[r²SCAN] Ca15CoS16 (space group I4/mmm): volume of the conventional unit cell = 1447 Å³, number of atoms in the cell = 64
[PBEsol] CsH (space group Pm-3m): volume of the conventional unit cell (Z = 1) = 51.58 Å³